Calculated properties

We ran r2SCAN on La12Ni6Ga (Im-3) and found that its bare Drude plasma energy is 2.13 eV, its energy of the lowest plasmon mode is 10.94 eV, its plasmonic FOM (−Re ε/Im ε) at 633 nm is 0.40, its solar-weighted absorptance of an optically thick sample is 37 %, its T_vis of a 10 nm film is 26 % and its average interband ε₂ between 800 and 2500 nm is 51.
When ScMg2Pt (Cmcm) is calculated with r2SCAN, the bare Drude plasma energy is 3.95 eV, the lowest of the three principal unscreened plasma energies is 3.28 eV, the energy of the lowest plasmon mode is 11.27 eV, the plasmonic FOM (−Re ε/Im ε) at 633 nm is 0.49, the solar-weighted absorptance of an optically thick sample is 37 % and the T_vis of a 10 nm film is 32 %.
When BaPdZn2 (R3m) is calculated with r2SCAN, the bare Drude plasma energy is 4.97 eV, the lowest of the three principal unscreened plasma energies is 3.22 eV, the energy of the lowest plasmon mode is 6.36 eV, the plasmonic FOM (−Re ε/Im ε) at 633 nm is 0.88, the solar-weighted absorptance of an optically thick sample is 37 % and the T_vis of a 10 nm film is 47 %.
We ran r2SCAN on SrCuAuSn2 (I-4m2) and found that its bare Drude plasma energy is 5.53 eV, its lowest of the three principal unscreened plasma energies is 5.12 eV, its energy of the lowest plasmon mode is 12.28 eV, its solar-weighted absorptance of an optically thick sample is 43 %, its T_vis of a 10 nm film is 27 % and its spectral extent of optical hyperbolicity is 0.00 eV.
When EuCrO4 (I41/amd) is calculated with r2SCAN, the bare Drude plasma energy is 0.95 eV, the lowest of the three principal unscreened plasma energies is 0.89 eV, the energy of the lowest plasmon mode is 7.96 eV, the solar-weighted absorptance of an optically thick sample is 83 %, the T_vis of a 10 nm film is 86 % and the spectral extent of optical hyperbolicity is 0.00 eV.
We ran r2SCAN on LaAu2Si2 (I4/mmm) and found that its bare Drude plasma energy is 4.88 eV, its energy of the lowest plasmon mode is 13.89 eV, its solar-weighted absorptance of an optically thick sample is 45 %, its T_vis of a 10 nm film is 21 %, its spectral extent of optical hyperbolicity is 0.00 eV and its average interband ε₂ between 800 and 2500 nm is 22.
When Ca2LaZn2In2 (R-3m) is calculated with r2SCAN, the bare Drude plasma energy is 2.69 eV, the lowest of the three principal unscreened plasma energies is 2.35 eV, the energy of the lowest plasmon mode is 11.18 eV, the plasmonic FOM (−Re ε/Im ε) at 633 nm is 0.30, the solar-weighted absorptance of an optically thick sample is 46 % and the T_vis of a 10 nm film is 31 %.
When YNi2Ga2 (I4/mmm) is calculated with r2SCAN, the bare Drude plasma energy is 5.92 eV, the lowest of the three principal unscreened plasma energies is 4.49 eV, the energy of the lowest plasmon mode is 13.96 eV, the plasmonic FOM (−Re ε/Im ε) at 633 nm is 0.72, the solar-weighted absorptance of an optically thick sample is 35 % and the T_vis of a 10 nm film is 35 %.
When RuCuZnGa (F-43m) is calculated with r2SCAN, the bare Drude plasma energy is 6.26 eV, the energy of the lowest plasmon mode is 14.64 eV, the plasmonic FOM (−Re ε/Im ε) at 633 nm is 0.40, the solar-weighted absorptance of an optically thick sample is 38 %, the T_vis of a 10 nm film is 35 % and the average interband ε₂ between 800 and 2500 nm is 22.
When MgSc2TaN4 (P2/m) is calculated with r2SCAN, the bare Drude plasma energy is 4.72 eV, the lowest of the three principal unscreened plasma energies is 4.28 eV, the energy of the lowest plasmon mode is 1.92 eV, the optical transparency window width ΔE above the plasmon is 0.75 eV, the solar-weighted absorptance of an optically thick sample is 55 % and the T_vis of a 10 nm film is 89 %.
When Sr2PdAuAs2 (P-6m2) is calculated with r2SCAN, the bare Drude plasma energy is 3.61 eV, the lowest of the three principal unscreened plasma energies is 0.24 eV, the energy of the lowest plasmon mode is 13.27 eV, the solar-weighted absorptance of an optically thick sample is 57 %, the T_vis of a 10 nm film is 38 % and the spectral extent of optical hyperbolicity is 0.35 eV.
We ran r2SCAN on TaRhSi (Pnma) and found that its bare Drude plasma energy is 1.76 eV, its lowest of the three principal unscreened plasma energies is 1.62 eV, its energy of the lowest plasmon mode is 22.53 eV, its solar-weighted absorptance of an optically thick sample is 45 %, its T_vis of a 10 nm film is 18 % and its spectral extent of optical hyperbolicity is 0.00 eV.